1. Zr3FeRh2 (P4/mmm): r2SCAN with spin–orbit coupling orbital moments (spins along c, Fe) 0.032 μB, orbital moments (spins along c, Rh) 0.002 μB, orbital moments (spins along a, Rh) 0.008 μB